At the r2SCAN+rVV10 level, Sn2PoSe6 in C2/m, #12 shows a density of states effective mass of holes of 1.6 mₑ, a valence band effective density of states N_v at room temperature of 5.3e+19 cm⁻³ and an energy offset between the first and second valence bands of 0.20 eV.
At the r2SCAN+rVV10 level, TiSn6F16 in C2/c, #15 shows a density of states effective mass of holes of 5.4 mₑ, a valence band effective density of states N_v at room temperature of 3.2e+20 cm⁻³ and an energy offset between the first and second valence bands of 0.00 eV.
According to r2SCAN+rVV10, SbBO3 in P-1 has a density of states effective mass of holes of 1.1 mₑ, a valence band effective density of states N_v at room temperature of 2.8e+19 cm⁻³ and an energy offset between the first and second valence bands of 0.74 eV.
According to r2SCAN+rVV10, InSbF4 in P2_1/c, #14 has a density of states effective mass of holes of 3.6 mₑ, a valence band effective density of states N_v at room temperature of 1.7e+20 cm⁻³ and an energy offset between the first and second valence bands of 0.03 eV.
At the r2SCAN+rVV10 level, germanium diarsenide (GeAs2) in Pbam, #55 shows a density of states effective mass of holes of 0.83 mₑ, a valence band effective density of states N_v at room temperature of 1.9e+19 cm⁻³ and an energy offset between the first and second valence bands of 0.00 eV.
At the r2SCAN+rVV10 level, KTl2SeF in P2_1/m, #11 shows a density of states effective mass of holes of 2.3 mₑ, a valence band effective density of states N_v at room temperature of 8.7e+19 cm⁻³ and an energy offset between the first and second valence bands of 0.04 eV.
At the r2SCAN+rVV10 level, YTeO3(NO3) in Cmce, #64 shows a density of states effective mass of holes of 3.5 mₑ, a valence band effective density of states N_v at room temperature of 1.7e+20 cm⁻³ and an energy offset between the first and second valence bands of 0.04 eV.
At the r2SCAN+rVV10 level, ScTeBr in Pmmn shows a density of states effective mass of holes of 0.97 mₑ, a valence band effective density of states N_v at room temperature of 2.4e+19 cm⁻³ and an energy offset between the first and second valence bands of 0.67 eV.
According to r2SCAN+rVV10, HoCl2F in Immm, #71 has a density of states effective mass of holes of 4.8 mₑ, a valence band effective density of states N_v at room temperature of 2.7e+20 cm⁻³ and an energy offset between the first and second valence bands of 0.06 eV.
At the r2SCAN+rVV10 level, C6H6LiNO4 in P2_1/c, #14 shows a density of states effective mass of holes of 6.1 mₑ, a valence band effective density of states N_v at room temperature of 3.7e+20 cm⁻³ and an energy offset between the first and second valence bands of 0.00 eV.
At the r2SCAN+rVV10 level, PSeS3 in P2_1/c, #14 shows a density of states effective mass of holes of 1.9 mₑ, a valence band effective density of states N_v at room temperature of 6.4e+19 cm⁻³ and an energy offset between the first and second valence bands of 0.13 eV.
According to r2SCAN+rVV10, Sn3S2Br2 in C2/m, #12 has a density of states effective mass of holes of 0.82 mₑ, a valence band effective density of states N_v at room temperature of 1.9e+19 cm⁻³ and an energy offset between the first and second valence bands of 0.59 eV.
At the r2SCAN+rVV10 level, Ir2S2BrCl in Pmm2, #25 shows a density of states effective mass of holes of 0.44 mₑ, a valence band effective density of states N_v at room temperature of 7.4e+18 cm⁻³ and an energy offset between the first and second valence bands of 0.78 eV.
According to r2SCAN+rVV10, AgPd2AuF8 in P-1, #2 has a density of states effective mass of holes of 5.4 mₑ, a valence band effective density of states N_v at room temperature of 3.1e+20 cm⁻³ and a separation of the two highest valence bands in the VBM spin channel of 0.00 eV.
At the r2SCAN+U+rVV10 level, AgCoCl4 in P2/c, #13 shows a density of states effective mass of holes of 3.5 mₑ, a valence band effective density of states N_v at room temperature of 1.7e+20 cm⁻³ and a separation of the two highest valence bands in the VBM spin channel of 0.09 eV.